Calculated properties

Ba1 O6 Sb4 in P4/mmm, #123; DFT-r2SCAN; cell volume V (Z = 1) 175.3 Å³; volume per atom 15.93 Å³
Al3 As2 Sb1 in I$\bar{4}$m2, #119; MACE-MPA-0 (machine-learned potential); cell volume V (Z = 2) 303.1 Å³
As1 Cs1 H2 O4 in Fdd2, #43; DFT-PBE; cell volume V (Z = 8) 1079 Å³
InSeF in C2/m; PET-MAD-S 1.6+D3(BJ) (machine-learned potential); cell volume V 253.3 Å³; number of formula units Z 4
Ca2LaBiTe2 in P-3m1; rev-vdW-DF2; cell volume V 402.5 Å³; number of formula units Z 2
Al4 Cu2 Mo1 Nb1 in P$\bar{4}$m2, #115; DFT-HSE06; cell volume V (8 atoms) 117.5 Å³
Li2 Rh1 Sb1 in F$\bar{4}$3m, #216; DFT-r2SCAN; cell volume V (Z = 4) 241.4 Å³
B2 Co3 Mg1 in P6/mmm, #191; DFT-PBE; cell volume V (6 atoms) 61.02 Å³; volume per atom 10.17 Å³
F2 V1 in P$\bar{3}$m1, #164; r²SCAN+rVV10; cell volume V 36.09 Å³; number of formula units Z 1; volume per atom 12.03 Å³
Zr3Ta5Si8 in Pm; WC; cell volume V (16 atoms) 254.2 Å³
ordered Ga$_{0.4}$Al$_{0.2}$In$_{0.4}$Sb in R3m, #160; DFT-PBEsol; cell volume V (hexagonal axes) 931.9 Å³; number of atoms in the cell 30
Pb2Hg3Se5 in I-4m2; DFT (LDA); cell volume V (Z = 2) 626.2 Å³